Simulation summary

According to r2SCAN+rVV10 with HSE06 band edges, fluorine on the selenium site in Al4SnSe7 (Pc) (2a site, fractional coordinates 0.37, 0.42, 0.69, growth limit where the defect forms most readily) (remark: further charges may be stable) has a formation energy with Fermi level in mid gap of 1.39 eV.

At the r²SCAN level, Fe2MoSi (P4/mmm) shows a volume of 12 Å³/atom.